SrGe3Si (space group I4mm); HSE06; conventional cell volume 215.5 Å³; number of atoms in the cell 10; volume per atom 21.55 Å³
Cd3Be2Se4Te (space group R3m); HSE06; cell volume V (hexagonal axes, Z = 3) 755.2 Å³
Ag7Zn (space group Fm-3m); BEEF-vdW; conventional cell volume 582.7 Å³; number of formula units Z 4
NiGe2 (space group C2/m); PET-OMat-S (machine-learned potential); unit cell volume 186.2 Å³; number of atoms in the cell 12
InGd2 (space group P6_3/mmc); PET-OMat-S (machine-learned potential); cell volume 174.3 Å³; number of atoms in the cell 6
SnCaBa2Te4 (space group P2/m); PBEsol; unit cell volume (8 atoms) 291.3 Å³
bcc Pd; PBEsol; unit cell volume 29.31 Å³; number of atoms in the cell 2
Mn2BaP2 (space group I4/mmm); PBEsol; unit cell volume 177.5 Å³; number of formula units Z 2
Au7Pd4Y (space group P-1); r2SCAN; unit cell volume (12 atoms) 206.9 Å³; volume per atom 17.24 Å³
CoUPb2O6 (space group Fm-3m); r2SCAN; unit cell volume (40 atoms) 553.1 Å³
BiAgMg (space group P4/nmm); r2SCAN; volume of the unit cell 141.7 Å³; number of formula units Z 2
Be3Ba2O5 (space group P-42_1m); r2SCAN; conventional cell volume (20 atoms) 293.0 Å³